Calculated properties

formula & symmetry & system & functional & result & expt. \\
\hline
GaTaO$_3$ & R3m, No. 160 & - & r2SCAN & volumetric mass density 7.75 g/cm3; atomisation energy per atom 6.16 eV per atom & - \\
SiH$_2$F$_2$ & Amm2, No. 38 & - & optB86b-vdW & magnetic moment 0.0 μ_B/atom & - \\
TaMo$_2$ & Fmmm, No. 69 & - & PBEsol & volumetric mass density 12.88 g/cm3; average nearest-neighbour interatomic distance 2.703 Å; lattice parameter along the a axis 3.172 Å; lattice parameter b 4.541 Å; unit-cell edge length c 13.34 Å; mean Mo-site bond distance (CN = 8) 2.743 Å & - \\
MgCd & R$\bar{3}$m, No. 166 & - & r2SCAN & volumetric mass density 5.23 g/cm3; atomisation energy per atom 1.44 eV per atom; N(E$_F$) 0.36 per eV per atom & - \\
TiAl & P$\bar{3}$m1, No. 164 & superlattice, 2/2 stacking & PBEsol & calculated energy gap 0.0 eV & TiAl (phase not stated): band gap 0 eV (metallic, no gap) \\
Co$_2$ZrIn & Fm$\bar{3}$m, No. 225 & double counting: fixed, kelvin: 600 & PBEsol+DMFT at 600 K with a fixed double counting, paramagnetic & band gap of the paramagnetic state from DMFT 0.0 eV; m*/m$_{DFT}$ from DMFT 2.1; Sommerfeld constant per formula unit calculated within DMFT 34.9 mJ/(mol K²); maximum persistent local magnetic moment along one axis in the paramagnetic state (DMFT) 0.5 μB; highest DMFT-calculated instantaneous local moment along the quantization axis 1.49 μB & - \\
KLi$_2$AlF$_6$ & P312, No. 149 & - & r2SCAN & calculated energy gap 8.1 eV & - \\
orthorhombic Fe$_2$CeB$_6$ & #71 & - & r2SCAN & cell volume per atom 9 Å3/atom & - \\
GaP & - & - & LDA+SOC & calculated energy gap 1.4 eV & band gap 2.3 eV (zinc-blende, indirect) \\
Ca$_3$OsO$_6$ & P2$_1$/c, No. 14 & - & r2SCAN & volumetric mass density 5.30 g/cm3; E$_{hull}$ (compound itself excluded from the hull) -55 meV per atom; atomisation energy per atom 5.65 eV per atom & - \\
TiAl2Si & I-4m2 & - & r2SCAN & E$_{form}$ -0.4 eV per atom & - \\
EuSb2O4Br & P4/mmm & - & r2SCAN & volumetric mass density 6.72 g/cm3; E$_{hull}$ (compound itself excluded from the hull) 33 meV per atom; atomisation energy per atom 4.41 eV per atom; N(E$_F$) 0.18 per eV per atom & - \\
Rh3Te8 & R-3 & - & r2SCAN+rVV10 & volumetric mass density 8.19 g/cm3; E$_{hull}$ (compound itself excluded from the hull) -19 meV per atom; atomisation energy per atom 3.82 eV per atom; N(E$_F$) 0.30 per eV per atom & - \\
Cu$_2$ScInO$_4$ & R$\bar{3}$m, No. 166 & - & r2SCAN & magnetic moment 0.0 μ_B/atom & - \\
Bi$_2$S$_2$AtI & Pmm2, No. 25 & - & r2SCAN+rVV10 & magnetic moment 0.0 μ_B/atom & - \\
V$_2$B$_3$ & Cmcm, No. 63 & - & r2SCAN & E$_{form}$ -0.8 eV per atom & formation enthalpy -345.18 kJ/mol (298 K) \\